Simulation summary

crystal & space group & system & method & result \\
\hline
K3Na2SnP3 & Cmce & Tm on Na's site, site 8d at 0.24 0 0 & r²SCAN+rVV10 with HSE06 band edges & unpaired electron count excluding 4f shells at charge +2 0.00; unpaired electron count excluding 4f shells at charge +1 1 \\
aluminum vanadium oxide (AlVO4) & P-1 & substitutional erbium on the vanadium site, 2i Wyckoff site with reduced coordinates (0.2, 0.1, 0.84) & r²SCAN with HSE06 band edges & unpaired electron count excluding 4f shells at charge +3 1; unpaired electron count excluding 4f shells at charge +1 1; unpaired electron count excluding 4f shells at charge 0 0.00; unpaired electron count excluding 4f shells at charge -1 1; unpaired electron count excluding 4f shells at charge -2 0.00 \\